Calculated properties

tetragonal LaSc3Co4Ge2Si2 [#107], -3% biaxial strain in the (001) plane by r²SCAN+SOC → E_strained − E_unstrained 19.37 meV per atom, mean in-plane normal stress in the tension-positive convention -6.517 GPa
rhombohedral cesium hexafluorobromate [#166], -1.5% uniaxial strain along [0001] by r2SCAN meta-GGA → E_strained − E_unstrained 0.393 meV per atom, uniaxial stress (+ tensile, − compressive) -0.260 GPa
3R-silver indium oxide, +0.8% biaxial strain in the (11-20) plane by r²SCAN-L → E_strained − E_unstrained 1.472 meV per atom, mean in-plane normal stress in the tension-positive convention 1.989 GPa
orthorhombic ordered Ga0.5Al0.5N [#59], +1.5% shear strain between [010] and [001] by PET-OMAD-S (machine-learned potential) → E_strained − E_unstrained 1.481 meV per atom, shear stress 3.577 GPa
trigonal TiMoGeC3 [#156], -1.6% biaxial strain in the (0001) plane by PET-MAD-S 1.6 (machine-learned potential) → E_strained − E_unstrained 5.143 meV per atom, mean in-plane normal stress in the tension-positive convention -4.395 GPa
tetragonal ordered Cd0.2Hg0.8Se [#82], -4.5% biaxial strain in the (001) plane, other dimensions held by Stillinger-Weber (force field) → E_strained − E_unstrained 43.92 meV per atom, mean in-plane normal stress in the tension-positive convention -6.037 GPa
tetragonal Ca2MgNi4Al3 [#115], +1.6% uniaxial strain along [001], other dimensions held by GGA-PBEsol → E_strained − E_unstrained 1.488 meV per atom, uniaxial stress (+ tensile, − compressive) 1.676 GPa
tetragonal ordered ZnS0.5Se0.5 [#122], -1% biaxial strain in the (110) plane by MACE-MPA-0 (machine-learned potential) → E_strained − E_unstrained 1.662 meV per atom, mean in-plane normal stress in the tension-positive convention -1.222 GPa
rhombohedral MgCaO2 [#166], -0.8% biaxial strain in the (0001) plane by DFT-LDA → E_strained − E_unstrained 1.379 meV per atom, mean in-plane normal stress in the tension-positive convention -2.520 GPa
tetragonal zinc titanium nitride [#122], +1.12% shear strain between [001] and [100] by GGA-PBEsol → E_strained − E_unstrained 0.371 meV per atom, shear stress 0.901 GPa
rhombohedral ScBiS3 [#161], +2% biaxial strain in the (0001) plane, other dimensions held by GGA-PBEsol → E_strained − E_unstrained 8.582 meV per atom, mean in-plane normal stress in the tension-positive convention 2.889 GPa
dolomite CaMgC2O6 [R-3], +1.6% uniaxial strain along [11-20], other dimensions held by GGA-PBEsol → E_strained − E_unstrained 1.657 meV per atom, uniaxial stress (+ tensile, − compressive) 3.085 GPa
orthorhombic AlB2N3 [#44], -1.5% uniaxial strain along [010] by optPBE-vdW → E_strained − E_unstrained 3.104 meV per atom, uniaxial stress (+ tensile, − compressive) -8.826 GPa
zinc-blende BP [F-43m], +1.5% shear strain between [110] and [001] by PBEsol+D3(BJ) → E_strained − E_unstrained 1.544 meV per atom, shear stress 2.913 GPa
rhombohedral MgCd3S2Se2 [#160], +1% biaxial strain in the (0001) plane by PET-MAD-S 1.6 (machine-learned potential) → E_strained − E_unstrained 1.620 meV per atom, mean in-plane normal stress in the tension-positive convention 1.237 GPa
tetragonal KGaGeO4 [#82], -3% uniaxial strain along [110], other dimensions held by r2SCAN meta-GGA → E_strained − E_unstrained 4.957 meV per atom, uniaxial stress (+ tensile, − compressive) -2.922 GPa